According to GGA-PBEsol, the (1 0 0) surface of orthorhombic Ca8Mg2In (space group Imm2) (8.2-Å-thick slab) has a surface formation energy of 0.57 J/m2.